With r2SCAN, we obtain for Mn2WTi (P4/mmm, tetragonal) a cohesive energy of 4.83 eV/atom, a states at Fermi level of 0.24 per eV per atom, an unenhanced Sommerfeld coefficient of 2.28 mJ/(mol K²), a density of 10.84 g/cm³ and a formation energy with spin-orbit coupling of -0.049 eV/atom.
With r2SCAN, we obtain for ScHf2Ni2 (P4/mbm) an energy above hull of 71 meV/atom, a cohesive energy of 5.56 eV/atom, a states at Fermi level of 0.88 per eV per atom, an unenhanced Sommerfeld coefficient of 10.35 mJ/(mol K²), a density of 10 g/cm³ and a formation energy with spin-orbit coupling of -0.358 eV/atom.
Calculations on Mg4Cu3 (P6/mmm) with r2SCAN yield an energy above hull of 70 meV/atom, a cohesive energy of 2.68 eV/atom, a states at Fermi level of 0.34 per eV per atom, an unenhanced Sommerfeld coefficient of 5.53 mJ/(mol K²) and a density of 4.16 g/cm³.
Calculations on B19 IrMo ([001] axis strained uniaxially by -3%) with PBEsol+DMFT yield an electronic heat capacity coefficient γ of 3.346 mJ/(mol K²).
Calculations on BaMgAu (P-62m) with r2SCAN yield an energy above hull of 21 meV/atom, a cohesive energy of 2.95 eV/atom, a states at Fermi level of 0.78 per eV per atom, an unenhanced Sommerfeld coefficient of 5.55 mJ/(mol K²), a density of 6.71 g/cm³ and a formation energy with spin-orbit coupling of -0.567 eV/atom.
Experiment gives LiBr (Fm-3m) a heat capacity of 48.1 J/(mol K) (fcc, 298 K). Calculations on rock-salt LiBr (Fm-3m) with r2SCAN yield an isochoric heat capacity (50 K) of 18.0 J/(mol K), an isochoric heat capacity (100 K) of 34.2 J/(mol K), an isochoric heat capacity (200 K) of 44.6 J/(mol K), an isochoric heat capacity (298 K) of 47.4 J/(mol K), an isochoric heat capacity (600 K) of 49.2 J/(mol K) and an isochoric heat capacity (1000 K) of 49.6 J/(mol K).
Calculations on HgBa (Pm-3m, cubic) with r2SCAN, harmonic yield a ratio of the lowest phonon gap's upper edge to its lower (1 if there is no gap) by r2SCAN of 1, a zero-point energy by r2SCAN of 10.1 meV per atom and a vibrational entropy at 298 K by r2SCAN of 120.0 J/(mol K).
With r2SCAN, we obtain for Ca3Ge5 (Cmcm, orthorhombic) an energy above hull of 69 meV/atom, a cohesive energy of 3.75 eV/atom, a states at Fermi level of 0.35 per eV per atom, an unenhanced Sommerfeld coefficient of 6.64 mJ/(mol K²) and a density of 4.45 g/cm³.
With r2SCAN+rVV10, we obtain for Ni2GeSe3 (P-3m1) an energy above hull of 86 meV/atom, a cohesive energy of 3.93 eV/atom, a states at Fermi level of 0.33 per eV per atom, an unenhanced Sommerfeld coefficient of 4.68 mJ/(mol K²) and a density of 6.76 g/cm³.
With r2SCAN, we obtain for Nb25Ni25Ti25Zr25 metallic glass (remark: a learned potential made the glass) a states at Fermi level of 1 per eV per atom and a bare Sommerfeld coefficient of 2.9 ×10⁻⁴ k_B/K per atom.
Calculations on MnCe3K3S8 (R-3m, rhombohedral) with r2SCAN+rVV10 yield an energy above hull of 69 meV/atom, a cohesive energy of 4.74 eV/atom, a states at Fermi level of 0.98 per eV per atom, an unenhanced Sommerfeld coefficient of 34.6 mJ/(mol K²) and a density of 3.42 g/cm³.
Calculations on Al2NiY2 (Immm, orthorhombic) with r2SCAN yield an energy above hull of 103 meV/atom, a cohesive energy of 4.47 eV/atom, a states at Fermi level of 0.81 per eV per atom, an unenhanced Sommerfeld coefficient of 9.60 mJ/(mol K²) and a density of 4.62 g/cm³.